Calculated properties

formula & symmetry & system & theory & remark & result \\
\hline
Ca2ZnN2 & I4/mmm, tetragonal & Ca monovacancy (V_Ca) & HSE & further charges may be stable & transition level above valence band (+2/-2) 0.66 eV; transition level below conduction band (+2/-2) 0.98 eV \\
tetragonal scheelite bismuth vanadate & - & substitutional F impurity at the O site (F_O) & HSE & - & transition level above valence band (+1/0) 1.82 eV; transition level below conduction band (+1/0) 1.47 eV \\
CaC2-type barium peroxide & - & substitutional F impurity at the O site (F_O) & DD-RSH-CAM & further charges may be stable & transition level above valence band (0/-1) 2.25 eV; transition level below conduction band (0/-1) 3.39 eV \\
non-crystalline O0.4545Hf0.1818Si0.1818N0.1818 & - & substitutional Pb impurity at the Hf site (Pb_Hf), ⟨…⟩ over sites & r²SCAN & the same calculation in HSE06 failed its lab check in oxides; a learned potential made the glass & transition level above valence band (+1/0) 0.26 eV; transition level above valence band (0/-1) 0.93 eV; transition level above valence band (-1/-2) 0.82 eV; transition level above valence band (+1/-1) 0.59 eV; transition level above valence band (0/-2) 0.88 eV; transition level above valence band (+1/-2) 0.67 eV \\
PtIn6Ge2O9 & Fm-3m, cubic & In on the Pt site (In_Pt) & DD-RSH-CAM & - & transition level above valence band (+3/+2) 1.47 eV; transition level below conduction band (+3/+2) 1.37 eV; transition level above valence band (+2/+1) 1.53 eV; transition level below conduction band (+2/+1) 1.31 eV; transition level above valence band (+1/0) 2.02 eV; transition level below conduction band (+1/0) 0.82 eV \\
La2NBr2F & Ibam, orthorhombic & F monovacancy (V_F) & r2SCAN with HSE06 band edges & - & transition level above valence band (+1/0) 2.31 eV; transition level below conduction band (+1/0) 1.45 eV; transition level above valence band (0/-1) 3.30 eV; transition level below conduction band (0/-1) 0.46 eV \\
K2ZrGe2O7 & C2/c, monoclinic & substitutional F impurity at the O site (F_O), Wyckoff position 8f (0.13, 0.06, 0.46) & HSE & - & transition level above valence band (+1/-1) 4.27 eV; transition level below conduction band (+1/-1) 1.67 eV \\
Sn3O4 & P42/mbc & Cl on O's site, site 8g at 0.33 0.83 0.25 & HSE & - & transition level above valence band (+1/-1) 1.80 eV; transition level below conduction band (+1/-1) 0.56 eV \\